Electrons as charge carriers in C4 N6 Zn1 (space group Pnma) was studied in r2SCAN+SOC, where its highest power factor over relaxation time (300 K) equals 12 ×10¹⁰ W/(m K² s), its highest power factor over relaxation time (600 K) equals 23 ×10¹⁰ W/(m K² s) and its highest power factor over relaxation time (900 K) equals 28 ×10¹⁰ W/(m K² s).
Within vdW-DF2, C1 Ge4 Si1 Sn2 (space group Fmm2) (+1.6% uniaxial strain along [001]) is found to have a volume of 25 Å³/atom.
Within GW (G₀W₀@r2SCAN), Ca7H12Cl2 (space group P-6) is found to have a calculated band gap of 6.1 eV.
Ba1 Co4 O7 Tm1 (space group P1) was studied in r2SCAN+U, where its net moment without 4f moments equals 0.00 μB per formula unit.
Within r2SCAN+U, RbKPuF6 (space group P-31c) is found to have an other spins edge below the valence band top of 2.15 eV and an other spins edge above the conduction band bottom of 0.99 eV.
Within r²SCAN, Ag2 Ca6 Cu1 (space group Immm) is found to have a volume of 31 Å³/atom.
Cu5 Rh1 Zn6 (space group Cmmm) was studied in r²SCAN, where its interband ε2 (0.5 eV) equals 127, its interband ε2 (0.75 eV) equals 66, its interband ε2 (1 eV) equals 43, its interband ε2 (1.25 eV) equals 22, its interband ε2 (1.5 eV) equals 13 and its interband ε2 (2 eV) equals 8.8.
F6 Ga1 In1 V1 (space group P312) (at 300 K) was studied in r2SCAN+U, where its lattice thermal conductivity equals 1.0 W/(m K), its isotopically pure lattice thermal conductivity equals 1.0 W/(m K), its lattice thermal conductivity in 100 nm grains equals 0.99 W/(m K), its lattice thermal diffusivity equals 0.48 mm²/s, its isochoric heat capacity equals 2.17 MJ/(m³ K) and its heat capacity weighted anharmonic linewidth percent of frequency equals 4.8.
Bi2 Co1 La5 (space group Pbam) was studied in r2SCAN+rVV10, where its interband ε2 (3 eV) equals 12 and its interband ε2 (5 eV) equals 10.
Ag5 In3 (space group Cmmm) was studied in r²SCAN, where its resistivity times mean free path along worst axis equals 11.7 ×10⁻¹⁶ Ω m².
Cl4 Mo1 O1 (space group P-1) was studied in r2SCAN+rVV10, where its energy above hull equals 16 meV/atom, its cohesive energy equals 3.66 eV/atom and its density equals 3.02 g/cm³.
Al2 C3 O9 (space group P6_3/m) was studied in HSE, where its calculated least direct gap equals 7.30 eV.
C30H32N2 (space group P-1) was studied in r2SCAN+rVV10, where its energy above hull equals 151 meV/atom, its cohesive energy equals 4.96 eV/atom and its density equals 1.23 g/cm³.
Sr5La6Nb4O24 (space group C2/c) was studied in r²SCAN, where its mean Bader basin volume (Sr) equals 16.1 Å³, its mean Bader basin volume (La) equals 18.1 Å³, its mean Bader basin volume (Nb) equals 8.9 Å³ and its mean Bader basin volume (O) equals 14.0 Å³.
Mo1 N1 Nb1 (space group P4/nmm) (-2% biaxial strain in the (001) plane) was studied in HSE, where its lowest optical phonon at the zone centre (negative if imaginary) equals 151.4 cm⁻¹.
Within r²SCAN, a neutral Ga vacancy defect (VGa) in Ga3 Nb5 (space group I4/mcm) (site 4a at 0 0 0.25, Ga-rich) is found to have a unrelaxed formation energy of 3.37 eV and a change of net moment of 0.0 μB.